{"compound": "diamond-cubic Ge", "space_group": "Fd-3m", "system": "Bi on Ge's site", "method": "HSE06", "ε(+/0) − E_v [eV]": 0.77, "E_c − ε(+/0) [eV]": 0.00, "measured": "Ge (Fd-3m): defect level below the conduction band = 0.012 eV (for Bi, donor, impurity concentration below 5e15 cm-3)"}
{"compound": "triclinic Fe1 Li6 O24 P6 V3", "space_group": "P1, no. 1", "method": "r²SCAN+U", "atomic volume [Å³/atom]": 11.1}
{"compound": "Cu2GaBSe4", "space_group": "I-4", "system": "holes", "method": "HSE06 + SOC", "peak thermoelectric power factor per relaxation time at 300 K for a thermopower magnitude of 100 μV/K or more [×10¹⁰ W/(m K² s)]": 9.2}
{"compound": "orthorhombic Ca2 S1 Se2 Sr1", "space_group": "Immm, no. 71", "system": "under biaxial strain of -3.6% in the (001) plane", "method": "vdW-DF3-opt1", "wavenumber of the lowest-lying optical phonon at the Brillouin zone centre (negative if imaginary) [cm^-1]": 108.7}